When the (10-12) surface of strontium cadmium arsenide (SrCd2As2) in P-3m1, No. 164 (top layer a half-occupied layer of Sr, then Cd) is calculated with r2SCAN+rVV10, the mean in-plane tensile surface stress is 0.2 N/m.
We ran r²SCAN on InPO4·H2O in P-1, No. 2 and found that its mass-specific isochoric heat capacity at 298 K is 0.578 J g⁻¹ K⁻¹.
When the vacancy-phosphorus pair (VO–PGe) in α-quartz germanium dioxide in P3121, No. 152 is calculated with HSE06 (remark: shallow levels aren't counted), the lowest stable net charge is -1 e.
When YIrSi3 in I4mm is calculated with r²SCAN, the volume-normalized absorption cross section of a small nanosphere in water (400–700 nm) is 11 μm²/μm³ and the volume-normalized absorption cross section of a small nanosphere in water (700–1350 nm) is 4.6 μm²/μm³.
We ran r2SCAN+U on barium tin vanadium fluoride (BaSn2VF8) in P-1, No. 2 and found that its volume magnetization μ0M is 0.18 T.
We ran PBE0 on the hydrogen-carbon pair (H_i–C_O) in bixbyite indium oxide in Ia-3, No. 206 (remark: C_O–H_i(+7) may not be converged; C_O(+6) may not be converged) and found that its Eb (> 0 is attractive) for C_O^{6+} + H_i^{+} → (C_O–H_i)^{7+} is -1.51 eV.
We ran r2SCAN+U on silver copper iron oxide (AgCuFe2O4) in P-6m2, No. 187 (at a temperature of 300 K) and found that its 50% quantile of the κL-weighted phonon frequency distribution for a 100 nm grain size is 113 cm⁻¹ and its 90% quantile of the κL-weighted phonon frequency distribution for a 100 nm grain size is 253 cm⁻¹.
When zirconium niobium aluminum carbide (ZrNbAlC) in P-6m2, No. 187 is calculated with LDA+SOC, the electronic DOS in a window of about ±0.2 eV centered on the Fermi energy is 0.381 states/eV per atom.